Calculated properties

Formula & Symmetry & Theory & Result \\
\hline
hexagonal divanadium nitride & - & DFT (r2SCAN) & average V Bader charge 0.89 e; average N Bader charge -1.78 e \\
Li2TlNbS4 & I-42m & DFT (r2SCAN) & average Li Bader charge 0.90 e; average Tl Bader charge 0.66 e; average Nb Bader charge 1.97 e; average S Bader charge -1.11 e \\
Ta5EuK2O15 & Pbam & DFT (r2SCAN) & average K Bader charge 0.88 e; average Eu Bader charge 2.10 e; average Ta Bader charge 3.07 e; average O Bader charge -1.28 e \\
SnAl2Pd5Ca2 & P4/mbm & DFT (r2SCAN) & average Ca Bader charge 1.39 e; average Pd Bader charge -1.28 e; average Al Bader charge 1.64 e; average Sn Bader charge 0.34 e \\
SnLa2SrO6 & R3 & DFT (r2SCAN) & average Sr Bader charge 1.58 e; average La Bader charge 2.13 e; average Sn Bader charge 2.51 e; average O Bader charge -1.39 e \\
Zn3Sc & Fm-3m & DFT (r2SCAN) & average Sc Bader charge 1.41 e; average Zn Bader charge -0.47 e \\
Cu2Mg3Y & P63/mmc & DFT (r2SCAN) & average Y Bader charge 1.50 e; average Mg Bader charge 1.30 e; average Cu Bader charge -2.70 e \\
PdRhTi2 & P4/mmm & DFT (r2SCAN) & average Ti Bader charge 1.33 e; average Rh Bader charge -1.47 e; average Pd Bader charge -1.19 e \\
C15H12N4O4 & P-1 & r2SCAN+rVV10 & average C Bader charge 0.52 e; average H Bader charge 0.22 e; average O Bader charge -1.25 e; average N Bader charge -1.34 e \\
YAu8Al2 & C2/m & DFT (r2SCAN) & average Y Bader charge 1.89 e; average Au Bader charge -0.70 e; average Al Bader charge 1.87 e \\
SnNpHgBr6 & P312 & r2SCAN+rVV10 & average Hg Bader charge 0.06 e; average Np Bader charge 2.10 e; average Sn Bader charge 1.22 e; average Br Bader charge -0.56 e \\
C10H14Cl2N8O3 & P-1 & r2SCAN+rVV10 & average C Bader charge 1.10 e; average H Bader charge 0.26 e; average O Bader charge -1.24 e; average N Bader charge -1.33 e; average Cl Bader charge -0.18 e \\